First-principles data

La6InSb (P4/mmm) | r2SCAN | permittivity at 633 nm (ε1) -13 | permittivity at 633 nm (ε2) 18
Ba3TaAs3O (Pnma) | AMSET without the carriers' screening of phonons (r2SCAN's bands fitted to HSE06's, with spin-orbit coupling) | mobility of holes at 600 K by AMSET 5 cm²/(V s) | peak power factor with holes at 600 K by AMSET 2.2 μW/(cm K²) | Seebeck coefficient with 10¹⁹ holes per cm³ at 600 K by AMSET 373 μV/K | peak figure of merit with holes at 600 K for an assumed lattice 0.12 | mobility of holes at 600 K by AMSET along the second-best axis 5 cm²/(V s) | rate at which polar phonons scatter holes in the pure crystal at 600 K 360.6 per ps
BaNb2O3(PO4)2 (R-3m), hole-type charge carriers | r2SCAN with spin–orbit coupling | Seebeck coefficient at 900 K (doping 1e+18 per cm³) 826 μV/K | Seebeck coefficient at 900 K (doping 1e+19 per cm³) 628 μV/K | Seebeck coefficient at 900 K (doping 1e+20 per cm³) 429 μV/K | Seebeck coefficient at 900 K (doping 1e+21 per cm³) 230 μV/K
SrAcGa3 (Cmcm) | r2SCAN | mean Bader basin volume (Sr) 23.1 Å³ | mean Bader basin volume (Ac) 28.2 Å³ | mean Bader basin volume (Ga) 29.7 Å³
La2Ru12Si7 (P-6) | r2SCAN | unscreened plasma energy of free electrons 2.03 eV | least unscreened plasma energy over polarisations 1.38 eV | lowest plasmon 20.77 eV | sunlight absorbed by an opaque piece 41 % | daylight through a 10 nm film 20 % | width of hyperbolic range 0.00 eV
cesium selenocyanate (Pnma) | r2SCAN+rVV10 shifted to the HSE06 gap | refractive index at 589 nm (along a) 2.00 | refractive index at 589 nm (along b) 1.69 | refractive index at 589 nm (along c) 1.91
In2Mo2O7 (I-4) | r2SCAN+U | largest atomic moment 1.03 μB | magnetisation 0.00 T | lead of parallel spins over the best other order -12 meV per magnetic atom
beta-germanium diselenide | r2SCAN and r2SCAN+rVV10 | highest polar longitudinal frequency 335 cm-1
Zn3V9O16 (C2) | r2SCAN+U | elastic constant (C44) 79.2 GPa | elastic constant (C55) 78.0 GPa | elastic constant (C66) 76.6 GPa | elastic constant (C15) -2.0 GPa | elastic constant (C25) -1.7 GPa | elastic constant (C35) 4.4 GPa
La4Cu4O4SeS3 (P4mm) | r2SCAN | volume 17.2 Å³ per atom
Zr2RuPtSb2 (I-42d) | r2SCAN | static dielectric constant 23.5
HfGe2F8 (C2/m) | r2SCAN+rVV10 | formation energy -3.01 eV per atom
TaNbMn2(102) surface (P4/mmm), TaNbMn2-terminated, with TaNbMn2 beneath | r2SCAN | outer atoms move out from slab middle (Mn) -0.17 Å | outer atoms move out from slab middle (Ta) -0.03 Å | outer atoms move out from slab middle (Nb) 0.02 Å
Pt2Si3 (P63/mmc), Si 2p core level, reference: silicon, in space group 227 | r2SCAN | binding energy from the Fermi level 100.02 eV | binding energy shift 1.23 eV | initial state part of the shift 1.69 eV | screening part of the shift -0.46 eV
hexagonal dysprosia, neutral vacancy on the O sublattice (V_O), Wyckoff 1a, (x, y, z) = (0, 0, 0), O-rich chemical potentials | r2SCAN | unrelaxed formation energy 6.87 eV | change of net moment without 4f moments 0.0 μB
Os3Si (Fm-3m) | PET-OMat-S (machine-learned potential) | elastic constant C11 189.6 GPa | elastic constant C12 338.9 GPa | elastic constant C44 -156.2 GPa